perovskite RbUO<sub>3</sub>; r2SCAN+rVV10; unit-cell volume: 80.55 Å³; number of atoms in the cell: 5
Bi<sub>3</sub>(TeO<sub>6</sub>)(BO<sub>3</sub>) [P6<sub>3</sub>, hexagonal]; revTPSS; volume of the unit cell: 393.1 Å³; number of formula units Z: 2
NiSn2 [Fm-3m]; r2SCAN meta-GGA; unit cell volume (12 atoms): 241.8 Å³
Rb2MgC2O6 [R-3m]; r2SCAN meta-GGA; cell volume V (hexagonal axes): 431.6 Å³; number of atoms in the cell: 33
Hf5Si3 [P63/mcm]; r2SCAN meta-GGA; unit cell volume: 292.5 Å³; number of formula units Z: 2; volume per atom: 18.28 Å³
Ru<sub>4</sub>Ir<sub>5</sub>Zn [P4/mmm, tetragonal]; r2SCAN meta-GGA; unit cell volume: 138.7 Å³; number of atoms in the cell: 10
BSb [P4<sub>2</sub>/mnm, tetragonal]; HSE06 hybrid DFT; volume of the conventional unit cell (Z = 4): 150.8 Å³
AlTa3O6 [P6322]; r2SCAN meta-GGA; cell volume (Z = 2): 218.2 Å³
HgZnSSe [R3m, rhombohedral]; Stillinger-Weber (force field); unit cell volume (hexagonal axes): 285.2 Å³; number of formula units Z: 3
SiGeO4 [Pnc2]; rigid-ion Morse (force field); unit-cell volume: 109.1 Å³; number of formula units Z: 2
tetragonal PbTiO<sub>3</sub> [P4mm, tetragonal]; r2SCAN+rVV10; unit cell volume (5 atoms): 63.25 Å³
Sc2InAl2N5 [Imm2]; HSE06 hybrid DFT; unit cell volume: 207.2 Å³; number of formula units Z: 2
Na<sub>2</sub>AcLuTe<sub>4</sub> [P2/m, monoclinic]; MN15; volume of the conventional unit cell (Z = 1): 267.2 Å³
TlGaO<sub>3</sub> [P6<sub>3</sub>/mmc, hexagonal]; r2SCAN+rVV10; unit-cell volume: 121.7 Å³; number of formula units Z: 2
Sc<sub>6</sub>ON<sub>2</sub> [P-3m1, trigonal]; r2SCAN meta-GGA; unit cell volume (Z = 1): 142.7 Å³
Ca4TiN4 [P-43m]; HSEsol; unit-cell volume (Z = 1): 130.2 Å³
TaNb<sub>2</sub>Pb [P4/nmm, tetragonal]; r2SCAN meta-GGA; volume of the conventional unit cell (Z = 2): 169.1 Å³
Sr<sub>5</sub>Bi<sub>2</sub>O<sub>2</sub> [C2/m, monoclinic]; HSE06 hybrid DFT; cell volume (18 atoms): 540.4 Å³
ordered CdSn<sub>0.5</sub>Si<sub>0.5</sub>As<sub>2</sub> [I-4, tetragonal]; PBEsol+D3(BJ); unit cell volume: 406.2 Å³; number of atoms in the cell: 16
Ni3Ge [P63/mmc]; PET-OMat-S (machine-learned potential); conventional cell volume: 90.92 Å³; number of formula units Z: 2
ordered Mg<sub>0.25</sub>Cd<sub>0.75</sub>ZnZr [I4mm, tetragonal]; r2SCAN+SOC; unit-cell volume: 464.4 Å³; number of atoms in the cell: 24
Mg2FeGa3 [Cmcm]; DFT (PBEsol); volume of the conventional unit cell (Z = 4): 376.7 Å³
TlIO<sub>3</sub> [R3m, rhombohedral]; DFT (PBEsol); unit-cell volume (hexagonal axes, 15 atoms): 265.1 Å³
Rb<sub>2</sub>NaHgF<sub>6</sub> [Fm-3m, cubic]; DFT (PBEsol); unit-cell volume (Z = 4): 680.7 Å³
Ta<sub>2</sub>Au [P4/nmm, tetragonal]; r2SCAN meta-GGA; cell volume V: 106.1 Å³; number of atoms in the cell: 6
ordered CdS<sub>0.5</sub>Te<sub>0.5</sub> [P3m1, trigonal]; HSE06 hybrid DFT; unit-cell volume: 241.4 Å³; number of atoms in the cell: 8; volume per atom: 30.17 Å³
Sr<sub>2</sub>Pd<sub>5</sub>Ag<sub>5</sub> [Pmmm, orthorhombic]; r2SCAN meta-GGA; unit cell volume: 239.0 Å³; number of formula units Z: 1
Hf<sub>3</sub>B<sub>2</sub> [P4/mbm, tetragonal]; HSE06 hybrid DFT; unit cell volume (Z = 2): 146.6 Å³
ScIr<sub>2</sub>In [Fm-3m, cubic]; DFT (PBEsol); unit cell volume (Z = 4): 259.7 Å³
Ta<sub>2</sub>O<sub>5</sub> [Cmmm, orthorhombic]; PET-OMAD-S (machine-learned potential); unit cell volume: 192.9 Å³; number of atoms in the cell: 14
BiSb3Se6 [R3m]; DFT-LDA; volume of the conventional unit cell (hexagonal axes): 777.4 Å³; number of formula units Z: 3
ZrPtSe<sub>4</sub> [P2/m, monoclinic]; PET-OMAD-S+D3(BJ) (machine-learned potential); cell volume V (6 atoms): 123.4 Å³